Calculated properties

According to HSE06, a neutral Ti monovacancy (VTi) (next to 8 Ti) in tetragonal Ti3Ag2 (I4/mmm) (supercell of 25 atoms) has a density of states within about 0.4 eV of the Fermi energy of 0.654 states/eV per atom.
At the rVV10 level, monoclinic Ga3BN2Sb2 (Pm) shows a density of states within about 0.2 eV of the Fermi energy of 0.272 states/eV per atom.
At the r²SCAN level, trigonal EuPdTeO6 (P312) shows an intraband plasma frequency of 0.61 eV, a r.m.s. Fermi speed of 0.73 ×10⁵ m/s, a ρλ of 104 ×10⁻¹⁶ Ω m², an ω_p,min of 0.56 eV, a largest principal plasma frequency of 0.70 eV and a ρλ along the most favorable axis of 77.1 ×10⁻¹⁶ Ω m².
At the HSE06 level, wurtzite LaN (P63mc) shows an electronic part of the relative permittivity (ε_el) of 5.97, a refractive index (RI) of 2.44, a birefringence δ of 0.005, a sub-bandgap reflectance of 0.176 and an electronic polarisability of 6.53 Å³ per formula unit.
At the SevenNet-0 (machine-learned potential) level, orthorhombic NbPSe (Immm) (remark: without LO-TO splitting) shows a highest phonon wavenumber at q = 0 (without LO–TO splitting) of 384 cm⁻¹.
According to r²SCAN, monoclinic CsLaSiO4 (P21/m) has an electron band mass of 0.74 m₀.
According to PBEsol, orthorhombic Pd10Au2In3Bi (Pmmm) has a heat of formation of -0.40 eV/atom.
At the r²SCAN level, hexagonal CoAuSe2 (P63/mmc) shows a cobalt electric field gradient (V_zz) of 4.19 ×10²¹ V/m², an asymmetry parameter of the electric field gradient at Co of 0.00, a Co quadrupolar coupling constant C_Q (absolute value) of 42.5 MHz, a maximum cobalt nuclear quadrupole resonance (NQR) frequency of 9.12 MHz, a selenium electric field gradient (V_zz) of 9.93 ×10²¹ V/m² and an asymmetry parameter of the electric field gradient at Se of 0.00.